Calculated properties

According to GFN1-xTB (tight binding), NbWMoS6 (P3m1) (+3% uniaxial strain along [11-20], other dimensions held) (remark: doubtful: it relaxed to a cell whose proportions differ from the given one's by over 8%) has a density of states within about 0.2 eV of the Fermi energy of 0.514 states/eV per atom, a strain energy per atom of 7.116 meV per atom and a uniaxial stress σ (positive in tension) of 4.247 GPa.

According to HSE06 hybrid DFT, Li2Pb2PSb (R3m) has a density of states within about 0.2 eV of the Fermi energy of 0.128 states/eV per atom.

At the r2SCAN meta-GGA level, TiMo3 (P21/m) shows a density of states within about 0.2 eV of the Fermi energy of 0.621 states/eV per atom.

According to rev-vdW-DF2, a 2D form of Ni2SnTe2 (two monolayers stacked with a 180° twist, tellurium above nickel) has a density of states within about 0.2 eV of the Fermi energy of 0.574 states/eV per atom.

According to SOGGA, a slab model of the (110) surface of La5AgZn4 (thickness ≈ 8 Å) has a density of states within about 0.2 eV of the Fermi energy of 0.978 states/eV per atom.

At the r2SCAN+rVV10 level, Sc4PdNi2Cu (R-3m) ((10-10) in-plane biaxial strain of +0.5%) shows a density of states within about 0.2 eV of the Fermi energy of 0.613 states/eV per atom, a strain energy per atom of 0.506 meV per atom and a mean in-plane stress (negative in compression) of 0.919 GPa.

At the GGA-PBEsol level, ScPd2Ga4 (R-3m) (+2% uniaxial deformation along [11-20]) shows a density of states within about 0.2 eV of the Fermi energy of 0.329 states/eV per atom, a strain energy per atom of 2.249 meV per atom and a uniaxial stress σ (positive in tension) of 2.234 GPa.

According to r2SCAN+SOC, anti-ThCr2Si2-type Dy2BiO2 (P = 2.5 GPa) has a density of states within about 0.2 eV of the Fermi energy of 0.833 states/eV per atom, a largest on-site spin moment of 4.694 Bohr magnetons and a largest orbital moment magnitude on any atom of 0.737 Bohr magnetons.

At the GGA-PBEsol level, NiAu2Zn3 (P4/mmm) shows a density of states within about 0.2 eV of the Fermi energy of 0.348 states/eV per atom, an intraband plasma frequency ωp (E ∥ c) of 6.833 eV, a direction-averaged ρλ of 8.774 10⁻¹⁶ Ω m², a resistivity–mean free path product in the basal plane of 7.938 10⁻¹⁶ Ω m² and a c-axis resistivity scaling figure of merit (ρ0λ) of 11.12 10⁻¹⁶ Ω m².

According to r2SCAN meta-GGA, FePt2Ni (P4/mmm) has a density of states within about 0.2 eV of the Fermi energy of 0.577 states/eV per atom, an average Fermi velocity of 4.393 10⁵ m/s, a near-EF spin polarization of -53.34 % and a largest on-site spin moment of 3.497 Bohr magnetons.

According to r2SCAN meta-GGA, Mg3La3Pt2Ni (P-62m) has a density of states within about 0.2 eV of the Fermi energy of 0.750 states/eV per atom.

At the mBEEF level, Mg2Ni3Si (R-3m) shows a density of states within about 0.2 eV of the Fermi energy of 0.369 states/eV per atom.